Computed values

Task: estimate the r2SCAN result for La2Ni4Sb2CN (No. 12).
Answer: cell volume V (Z = 2) 332.1 Å³

Q: What does r2SCAN give for SrBeGe2S6 (P1)?
A: The cell volume V is 218.5 Å³, the number of atoms in the cell is 10 and the volume per atom is 21.85 Å³.

Q: What does PBEsol give for GeScSbS4 (I-4m2)?
A: The cell volume V is 298.1 Å³ and the number of formula units Z is 2.

Q: What does PBEsol give for MoCoNi2 (P4/mmm)?
A: The cell volume V (4 atoms) is 45.51 Å³.

Task: estimate the PBE+D4 result for CdHgZn3Te5 (Cm).
Answer: cell volume V 620.1 Å³ and number of atoms in the cell 20

Task: estimate the PET-OMAD-S (machine-learned potential) result for La5P4Sb (No. 12).
Answer: cell volume V (20 atoms) 565.6 Å³

Q: What does PET-MAD-S 1.6 (machine-learned potential) give for Ti3V3Al2C4 (No. 164)?
A: The cell volume V (Z = 1) is 141.4 Å³.

Q: What does HSE06+D3 give for Ba2YInSe5 (No. 36)?
A: The cell volume V (Z = 4) is 1021 Å³.

Q: What does GFN1-xTB (tight binding) give for IrRuNi6Si8 (No. 6) (remark: doubtful: it relaxed to a cell whose proportions differ from the given one's by over 8%)?
A: The cell volume V (Z = 1) is 227.6 Å³.

Task: estimate the r2SCAN result for BaCa2MgSnSiO8 (No. 143).
Answer: cell volume V (Z = 1) 188.7 Å³

Task: estimate the PBE result for Sn7Si5 (Cm).
Answer: cell volume V 698.4 Å³ and number of atoms in the cell 24

Q: What does PBEsol give for Co2Ni3 (C2/m)?
A: The cell volume V is 103.9 Å³, the number of atoms in the cell is 10 and the volume per atom is 10.39 Å³.

Task: estimate the r2SCAN result for VRh2Pd2 (No. 65).
Answer: cell volume V 279.6 Å³ and number of formula units Z 4

Q: What does r2SCANh give for B2 TiNi (Pm-3m)?
A: The cell volume V is 27.38 Å³ and the number of atoms in the cell is 2.

Q: What does MACE-MPA-0+D3(BJ) (machine-learned potential) give for NaLaHfZrO6 (No. 82)?
A: The cell volume V (20 atoms) is 269.3 Å³.

Q: What does PBEsol give for Pb2Sn2SSe3 (No. 99)?
A: The cell volume V is 213.6 Å³ and the number of formula units Z is 1.

Q: What does PET-MAD-S 1.6 (machine-learned potential) give for ScGaAlN3 (No. 107)?
A: The cell volume V (Z = 2) is 116.7 Å³.

Task: estimate the r2SCAN+rVV10 result for Sc4AsS3 (No. 139).
Answer: cell volume V 292.0 Å³ and number of atoms in the cell 16

Q: What does r2SCAN give for BaSn2O3 (R-3m)?
A: The cell volume V (hexagonal axes) is 418.0 Å³ and the number of atoms in the cell is 18.

Task: estimate the PET-MAD-S 1.6 (machine-learned potential) result for CuAu-ordered Ga2AsP.
Answer: cell volume V 86.01 Å³ and number of formula units Z 1

Q: What does PET-OMAD-S (machine-learned potential) give for TiMoGe (No. 62)?
A: The cell volume V is 185.5 Å³, the number of atoms in the cell is 12 and the volume per atom is 15.46 Å³.

Q: What does WC give for PbGe5 (No. 44)?
A: The cell volume V is 306.6 Å³ and the number of atoms in the cell is 12.

Task: estimate the PBE result for delta-AuSn.
Answer: cell volume V (4 atoms) 95.58 Å³

Q: What does PET-OMat-S+D3(BJ) (machine-learned potential) give for Cd2SSe (I-42d)?
A: The cell volume V is 430.1 Å³ and the number of formula units Z is 4.

Task: estimate the PET-MAD-S 1.6 (machine-learned potential) result for Au2CuZn4 (R-3m).
Answer: cell volume V (hexagonal axes, 21 atoms) 333.2 Å³ and volume per atom 15.87 Å³

Task: estimate the PET-OMAD-S+D3(BJ) (machine-learned potential) result for Ag3AuSn2S4Te2 (P1).
Answer: cell volume V (12 atoms) 293.8 Å³

Task: estimate the r2SCAN result for ZrRuSi2 (No. 166).
Answer: cell volume V (hexagonal axes) 188.5 Å³ and number of formula units Z 3

Task: estimate the r2SCAN+rVV10 result for TaNbO5 (No. 8).
Answer: cell volume V 193.5 Å³ and number of atoms in the cell 14

Task: estimate the r2SCAN+rVV10 result for HgCdTeSe (No. 24).
Answer: cell volume V 504.8 Å³ and number of formula units Z 4

Q: What does r2SCAN+rVV10 give for Ba2Cu2S3 (No. 12)?
A: The cell volume V (14 atoms) is 355.6 Å³.

Task: estimate the PET-MAD-S 1.6 (machine-learned potential) result for Ge5C3 (Pmm2).
Answer: cell volume V (8 atoms) 112.9 Å³

Task: estimate the PBE result for TlI (Cmcm).
Answer: cell volume V 339.7 Å³, number of atoms in the cell 8 and volume per atom 42.46 Å³